First-principles data

crystal & space group & functional & result \\
\hline
ytterbium & Im-3m & r2SCAN meta-GGA & formation energy from the elements 0.0 eV per atom \\
Hf2WPt & Cmmm & HSE06 hybrid DFT & mean atomic volume 18 Å3/atom \\